1. intermetallic Ru₃Ir₂Ni₂ (R-3m): DFT-r2SCAN volume of the unit cell (hexagonal axes, Z = 3) 273.5 Å³
2. intermetallic TiIr₆Ga₅ (Immm): DFT-r2SCAN volume of the unit cell (Z = 2) 336.7 Å³
3. Y₂C electride: SCAN volume of the unit cell (hexagonal axes, 9 atoms) 207.7 Å³
4. LuN2 (Fm-3m): rMS-RPBEl volume of the unit cell (12 atoms) 156.1 Å³, volume per atom 13.01 Å³
5. intermetallic WCu (R-3m): MACE-MPA-0 (machine-learned potential) volume of the unit cell (hexagonal axes, Z = 3) 85.89 Å³
6. CsCl-type PdIn: SevenNet-0 (machine-learned potential) volume of the unit cell (Z = 1) 36.22 Å³
7. mercury manganese chloride (HgMnCl₄) (P2/m): r2SCAN+rVV10 volume of the unit cell (6 atoms) 144.5 Å³
8. PtCuAl6 (P4/mmm): DFT-PBEsol volume of the unit cell 120.2 Å³, number of formula units Z 1, volume per atom 15.03 Å³
9. OsO₂Cl (P4/mmm): DFT-PBEsol volume of the unit cell 67.64 Å³, number of atoms in the cell 4
10. AlB2-type MnB2 (P6/mmm): revPBE+D3 volume of the unit cell 22.14 Å³, number of atoms in the cell 3
11. scandium niobium carbide (ScNb₂C₃) (Pnma): DFT-r2SCAN volume of the unit cell 275.8 Å³, number of formula units Z 4
12. monoclinic Ga2S3 (Cc): DFT-r2SCAN volume of the unit cell 439.5 Å³, number of atoms in the cell 20
13. scandium hafnium nitride (ScHfN) (P-6m2): DFT-PBEsol volume of the unit cell 90.25 Å³, number of formula units Z 2, volume per atom 15.04 Å³
14. Sn₃Se₂Te (P-3m1): WC volume of the unit cell (Z = 1) 170.8 Å³
15. Ag₂ZnGeSe₄ (I-42m): PET-OMAD-S (machine-learned potential) volume of the unit cell 387.7 Å³, number of atoms in the cell 16
16. magnesium tantalum nitride (MgTa₂N₄) (Fd-3m): DFT-r2SCAN volume of the unit cell 678.7 Å³, number of atoms in the cell 56
17. Y3Ru2Pt (P4/mmm): DFT-r2SCAN volume of the unit cell (Z = 1) 120.0 Å³
18. CsBaBi (P4/nmm): DFT-PBE volume of the unit cell 338.9 Å³, number of atoms in the cell 6
19. rhombohedral BaTiO3 (R3m): vdW-DF-cx volume of the unit cell (hexagonal axes, Z = 3) 193.2 Å³
20. tin germanide (SnGe₄) (I-4m2): GFN1-xTB (tight binding) volume of the unit cell 516.1 Å³, number of formula units Z 4
21. Al (Fm-3m): DFT (LDA) volume of the unit cell 63.54 Å³, number of atoms in the cell 4, volume per atom 15.89 Å³
22. In₆AlGaAs₆P₂ (I4/mmm): DFT-r2SCAN volume of the unit cell 685.5 Å³, number of formula units Z 2, volume per atom 21.42 Å³
23. α-RhBi₂: MACE-MPA-0 (machine-learned potential) volume of the unit cell (Z = 4) 304.4 Å³, volume per atom 25.36 Å³
24. β-MgMoO₄ (C2/m): r2SCAN0 volume of the unit cell (48 atoms) 630.2 Å³, volume per atom 13.13 Å³
25. hafnium niobium phosphide (HfNbP) (P-62m): DFT (LDA) volume of the unit cell 145.1 Å³, number of formula units Z 3, volume per atom 16.12 Å³
26. CuSbPBr (P3m1): PBE+D3(BJ) volume of the unit cell 86.15 Å³, number of formula units Z 1, volume per atom 21.54 Å³
27. C3N4 (P63/m): DFT-r2SCAN volume of the unit cell 85.96 Å³, number of formula units Z 2
28. Al₄BAs₅ (I-4m2): GFN1-xTB (tight binding) volume of the unit cell (20 atoms) 396.3 Å³, volume per atom 19.82 Å³
29. orpiment (As2S3) (P21/c): revPBE+D3 volume of the unit cell (Z = 4) 411.6 Å³, volume per atom 20.58 Å³
30. palladium rhodium oxide (Pd₂RhO₄) (C2/m): DFT-r2SCAN volume of the unit cell 155.7 Å³, number of formula units Z 2
31. indium aluminum antimonide (InAlSb₂) (Pmn2₁): DFT-PBEsol volume of the unit cell 254.2 Å³, number of formula units Z 2
32. magnesium mercury cadmium sulfide (MgHgCd₂S₄) (I-42m): r2SCAN+rVV10 volume of the unit cell 391.7 Å³, number of formula units Z 2, volume per atom 24.48 Å³